First-principles data

Formula, Symmetry, Case, Theory, Result, lab value
Cl (chlorine), Cmce, at 6 GPa, PET-OMat-S+D3(BJ) (machine-learned potential), lowest optical phonon at the zone centre (negative if imaginary) 65.49 cm⁻¹, -
Au3Sb, I4/mmm, -, vdW-DF-cx, density of states within about 0.2 eV of the Fermi level 0.409 states/eV per atom; mean Fermi velocity 7.323 10⁵ m/s, -
LiNbO2 (lithium niobite), R3m, valence-band holes, r2SCAN + spin-orbit coupling, highest power factor over relaxation time (300 K) 3.8 ×10¹⁰ W/(m K² s); highest power factor over relaxation time (600 K) 10 ×10¹⁰ W/(m K² s); highest power factor over relaxation time (900 K) 24 ×10¹⁰ W/(m K² s), -
ordered InAs0.25P0.75, Amm2, -, r2SCAN+rVV10, mean on site force constant (In) 140 N/m; mean on site force constant (As) 167 N/m; mean on site force constant (P) 163 N/m, -
CdAs2, I4122, -0.8% uniaxial strain along [001], HSE, lowest optical phonon at the zone centre (negative if imaginary) 52.67 cm⁻¹, -
NaTaN2, R-3m, -, r2SCAN + spin-orbit coupling, undoped Seebeck coefficient (900 K) 118 μV/K, -
K2CeU2S6, C2/m, -, HSE, computed band gap 0.59 eV, -
AgAsSe2, R-3m, -, revPBE, energy of formation -0.01 eV per atom, "AgAsSe2 (phase not stated): formation enthalpy -54.4 kJ/mol (298 K, EMF)"
ordered Ga0.75Al0.25Sb, P-43m, Sb self-interstitial, r2SCAN+rVV10 with HSE06 band edges, transition level above valence band (+1/0) 0.40 eV; transition level below conduction band (+1/0) 0.66 eV; transition level above valence band (0/-1) 0.64 eV; transition level below conduction band (0/-1) 0.42 eV, -
CuBC4N4, P-43m, -1% biaxial strain in the (110) plane, HSE06+BSE, binding energy of the lowest direct exciton 1.614 eV; energy of the lowest bright exciton 3.366 eV; refractive index at 589 nm with excitons 1.929, -
CaV(BO3)2, P-1, at 300 K, r2SCAN+U, median free path (heat carriers) 19 nm; median speed (heat carriers) 4.0 km/s; median lifetime (heat carriers) 4.3 ps, -
YRh3Si2, P6/mmm, -, r²SCAN, absorption of a small sphere in water (400 to 700 nm) 21 μm²/μm³; absorption of a small sphere in water (700 to 1350 nm) 3.8 μm²/μm³, -
K3SnF7, Cm, -, r²SCAN, mean electron mass 0.73 electron masses, -
Hf2Ga2Al, Fdd2, -, r²SCAN, field gradient Vzz (Hf) -7.20 ×10²¹ V/m²; field gradient's asymmetry (Hf) 0.80; quadrupole coupling size (Hf) 587 MHz; highest NQR line (Hf) 117 MHz; field gradient Vzz (Ga) 6.89 ×10²¹ V/m²; field gradient's asymmetry (Ga) 0.52, -
Sr2Pd4BiAs3, P-4m2, -, r²SCAN, permittivity at 633 nm (ε1) -7.3; permittivity at 633 nm (ε2) 7.9, -
ordered Cd0.5Zn0.5O(010) surface, Pna21, "outermost layer O, subsurface CdZn, from the bulk band edges", r²SCAN, surface electron affinity 5.48 eV, -
TiSiGe(001) surface, P2/c, 6.3 Å film, PET-MAD-S 1.6 (machine-learned potential), surface energy 1.63 J/m², -
CdBe15Se8S8, Fmm2, -, r2SCANh, volume 16.3 Å³ per atom, -
CaIr2Ga5, Immm, Mössbauer hyperfine parameters of 193Ir, r²SCAN, isomer shift against Ir metal (Ir) 0.58 mm/s, -
ZnCoP2O7, P21/c, -, r2SCAN+U, vibrational free energy (50 K) 90 meV/atom; vibrational free energy (100 K) 89 meV/atom; vibrational free energy (200 K) 81 meV/atom; vibrational free energy (298 K) 67 meV/atom; vibrational free energy (600 K) -7 meV/atom; vibrational free energy (1000 K) -157 meV/atom, -
CaCuZn4, Pmma, -, r²SCAN, permittivity at 633 nm (ε1) -11; permittivity at 633 nm (ε2) 15, -
UNi4P2, P42/mnm, -, r²SCAN, bulk modulus 187 GPa, -
LaAu3Si2, Cmcm, -, r²SCAN, volume 19.3 Å³ per atom, -
C18H15Cl6NO5, P1, -, r2SCAN+rVV10, shear modulus 5.9 GPa; Young's modulus 15.2 GPa; Poisson ratio 0.30; density 1.76 g/cm³; hydrostatic bulk modulus 12.4 GPa; universal anisotropy index 3.1, -